With HSEsol, we obtain for AlSi2ON3 (P63/m) a unit cell volume of 443.1 Å³, a number of formula units Z of 6 and a volume per atom of 10.55 Å³.
Calculations on CaBe2Si2 (I4/mmm) with r²SCAN+rVV10 yield a conventional cell volume (Z = 2) of 149.9 Å³.
With PW91, we obtain for Li2MgSb (P63/mmc) a conventional cell volume of 182.8 Å³ and a number of formula units Z of 2.
Calculations on TaNbFe4Ga2 (R-3m) with PBE yield a unit cell volume (hexagonal axes) of 309.9 Å³ and a number of atoms in the cell of 24.
With HSE06, we obtain for MgIn2HfO6 (R3) a volume of the conventional unit cell (hexagonal axes, 30 atoms) of 362.0 Å³.
Calculations on BaCaTi2O6 (P4/mmm) with LDA yield a cell volume V of 116.7 Å³ and a number of formula units Z of 1.
Calculations on WAu3 (Pmmm) with r2SCAN yield a unit cell volume of 67.80 Å³ and a number of formula units Z of 1.
Calculations on Ti2Ni5Pt (Pbam) with r2SCAN yield a unit-cell volume (16 atoms) of 192.8 Å³.
Calculations on In2WO5 (P21/c) with r2SCAN yield a unit cell volume of 428.2 Å³ and a number of formula units Z of 4.
With PET-MAD-S 1.6 (machine-learned potential), we obtain for Ga2Al6As6BiSb (Cm) a volume of the conventional unit cell (Z = 2) of 792.3 Å³.
With r²SCAN+rVV10, we obtain for PrLuSe3 (Cmcm) a conventional cell volume (Z = 4) of 522.8 Å³.
With r2SCAN, we obtain for NaTiVO5 (C2/c) a volume of the unit cell (32 atoms) of 395.8 Å³.
With PBEsol, we obtain for face-centered cubic Li a unit cell volume of 80.03 Å³, a number of atoms in the cell of 4 and a volume per atom of 20.01 Å³.
With SevenNet-l3i5 (machine-learned potential), we obtain for YbPdBi (F-43m) a unit cell volume of 310.9 Å³ and a number of formula units Z of 4.
With r2SCAN, we obtain for Au14InSn (P4/mmm) a volume of the conventional unit cell of 289.4 Å³, a number of atoms in the cell of 16 and a volume per atom of 18.09 Å³.
Calculations on MgV6O5F19 (P1) with r²SCAN+U yield a unit cell volume of 399.0 Å³ and a number of atoms in the cell of 31.